First-principles data

According to first-order quasi-harmonic phonons in HSE06+D3 (with r2SCAN's k-mesh correction), GaAlTe2 [P-6m2] has a HSE06 bulk modulus (Reuss average) at room temperature of 27.7 GPa, a quasi-harmonic atomic volume at room temperature (HSE06) of 29.27 Å³/atom and a degree of cancellation of the positive part of the thermal expansion by negative-γ phonon modes at room temperature with the HSE06 hybrid functional of 3 %.